DFT results

InAs₀.₅₆₂₅Sb₀.₄₃₇₅/InAs₀.₆₈₇₅Sb₀.₃₁₂₅, strained to InAs₀.₆₈₇₅Sb₀.₃₁₂₅ (001) by HSE06 with spin–orbit coupling (remark: a layer has next to no gap) → hole barrier from the first layer into the second layer 0.0895 eV, computed band gap E_g of the first layer 0.0320 eV
CuAu₃Ga₂Al₂Te₈ in #10 by hybrid DFT (HSE06) → computed E_g (direct) 1.27 eV
film of Ba₂ZnAs₂ (110) on ε-GaSe (0001) by r²SCAN+rVV10 with HSE06 band edges → hole barrier from the film into the substrate 1.50 eV, electron barrier from the substrate into the film 0.84 eV
non-crystalline Zn₀.₄₂Ge₀.₃W₀.₂In₀.₀₈Ox by r²SCAN+rVV10 (remark: a learned potential made the glass) → electronic contribution to the dielectric constant 3.62, static relative permittivity 11.2
Pd₄PtZn₅ in #123 by DFT (r2SCAN) → Pd-4d N(E_F) per eV per Pd atom 0.11, Pt-5d N(E_F) per eV per Pt atom 0.13, Zn-3d N(E_F) per eV per Zn atom 0.007
Rb₂MnH₅ in #123 by DFT (r2SCAN) → CBM effective mass 1.10 m_0
Zn₂(BO₃)(OH) in #4, 300 K by DFT (r2SCAN) → median v_g (heat carriers, lowest-κ direction) 1.3 km/s
CoCu₂Al₄ in #65 by PET-OMat-S (machine-learned potential) → frequency of the lowest Γ-point optical mode (negative values denote imaginary frequencies) 104.9 cm^-1